We ran r2SCAN+rVV10 on a-Al0.57B0.22Ge0.16Ti0.05Ox (remark: a learned potential made the glass) and found that its density is 3.206 g/cm3, its modulus of elasticity is 114.792 GPa, its cation coordination number (mean) is 4.316, its average bond length is 1.746 angstrom and its formation energy per atom is -2.789 eV atom⁻¹.
We ran DFT-r2SCAN on CaCdW2O8 [I-4] and found that its density is 7.05 g/cm3, its energy relative to competing phases is 15 meV/atom and its cohesive energy of the solid is 5.95 eV atom⁻¹.
We ran DFT-r2SCAN on Ti3Sb [I4/mcm] and found that its density is 6.05 g/cm3, its energy relative to competing phases is 78 meV/atom, its cohesive energy of the solid is 4.52 eV atom⁻¹ and its electronic DOS g(EF) is 0.72 per eV per atom.
When Ba2Pd4Ge3Sb [P-4m2] is calculated with DFT-r2SCAN, the density is 7.86 g/cm3.
We ran DFT-r2SCAN on Fe3GaAl2 [C2/m] and found that its density is 6.31 g/cm3 and its energy relative to competing phases is -4 meV/atom.
We ran r2SCAN+rVV10 on Au8WTcSb6F48 [P-1] and found that its density is 6.15 g/cm3, its energy relative to competing phases is 91 meV/atom and its cohesive energy of the solid is 3.63 eV atom⁻¹.
We ran rev-vdW-DF2 on In2GeF4 [I4/mmm] and found that its density is 5.128 g/cm3, its mean nearest-neighbour distance is 2.409 angstrom, its lattice parameter along the a axis is 3.941 angstrom, its c is 15.77 angstrom and its ⟨d⟩ from the Ge site to its 8 NNs is 2.396 angstrom.
When Ni2Te [Pnma] is calculated with DFT-r2SCAN, the density is 8.98 g/cm3, the cohesive energy of the solid is 3.91 eV atom⁻¹ and the electronic DOS g(EF) is 0.563 per eV per atom.
When MnSiP5 [P-1] is calculated with DFT-r2SCAN, the density is 3.68 g/cm3, the energy relative to competing phases is 69 meV/atom and the cohesive energy of the solid is 3.78 eV atom⁻¹.
When SrIr [R-3m] is calculated with r2SCAN+rVV10, the density is 7.07 g/cm3.
When amorphous zirconium aluminum oxynitride (Zr0.67Al0.33O0.752N0.722) is calculated with r2SCAN+rVV10 (remark: a learned potential made the glass), the density is 4.91 g/cm3.
Experimentally, Li2SnO3 (C2/c) has a density of 4.98 g/cm³ (β, single crystal, X-ray density, X-ray diffraction). We ran DFT-r2SCAN on monoclinic Li2SnO3 and found that its density is 5.03 g/cm3, its energy relative to competing phases is -45 meV/atom and its cohesive energy of the solid is 4.55 eV atom⁻¹.
We ran r2SCAN+rVV10 on Pt3Al2Se6 [Pnnm] (no spin) and found that its density is 7.62 g/cm3 and its cohesive energy of the solid is 4.51 eV atom⁻¹.
When KCuS2 [Cmcm] is calculated with DFT-r2SCAN, the density is 2.37 g/cm3, the energy relative to competing phases is 64 meV/atom and the cohesive energy of the solid is 3.34 eV atom⁻¹.
When CaSn(CO3)2 [Pbca] is calculated with DFT-r2SCAN, the density is 3.62 g/cm3, the energy relative to competing phases is 86 meV/atom and the cohesive energy of the solid is 5.66 eV atom⁻¹.
We ran r2SCAN+rVV10 on Ba2As2Se5 [P21] and found that its density is 5.19 g/cm3, its energy relative to competing phases is -48 meV/atom and its cohesive energy of the solid is 3.90 eV atom⁻¹.